Simulation summary

formula; symmetry; case; theory; remark; result
ReMn2Ga; Fm-3m; -; r²SCAN; -; "mean Fermi velocity 2.709 10⁵ m/s; shear modulus (Hill average) 131.6 GPa; Young's modulus (Hill average) 341.7 GPa; elastic constant C11 426.6 GPa; elastic constant C12 209.4 GPa; elastic constant C44 149.7 GPa"
SrLaPd2; P4/mmm; -; r2SCAN+SOC; doubtful; mean Fermi velocity 5.135 10⁵ m/s
Sc2AuIn; P4/mmm; -; SCAN; doubtful; mean Fermi velocity 4.241 10⁵ m/s
W2CrFe; Fm-3m; at the lattice parameters of Ta2CrFe; WC; doubtful; mean Fermi velocity 2.207 10⁵ m/s
Sr2PtZn; P4/mmm; -; LDA; doubtful; mean Fermi velocity 5.196 10⁵ m/s
YZrInGa; P4mm; -; HISS; doubtful; mean Fermi velocity 4.553 10⁵ m/s
PtCu3; Pm-3m; at 3 GPa; HSE06; doubtful; mean Fermi velocity 8.297 10⁵ m/s
L12 Ni3Ge; -; (111)-plane biaxial strain: -4.5%; HSE06; -; "mean Fermi velocity 2.425 10⁵ m/s; energy relative to the unstrained cell 65.45 meV/atom; mean in-plane stress, positive in tension -23.48 GPa"
VRh3; Pm-3m; (001)-plane biaxial strain: -1.6%; LDA; -; mean Fermi velocity 4.810 10⁵ m/s
HfZrMo2; Fm-3m; at the lattice parameters of HfTaMo2; PBEsol; -; "mean Fermi velocity 4.691 10⁵ m/s; Drude plasma energy (mean over directions) 8.831 eV; resistivity times mean free path, ρλ (mean over directions) 3.813 10⁻¹⁶ Ω m²"
HfTaAl2; P4/mmm; -; LDA; doubtful; mean Fermi velocity 5.165 10⁵ m/s
HfCd; P4/nmm; -; r2SCAN+SOC; doubtful; mean Fermi velocity 4.810 10⁵ m/s
Sc2OsPd; P4/mmm; at the lattice parameters of Sc2OsNi; HSE06; doubtful; mean Fermi velocity 6.145 10⁵ m/s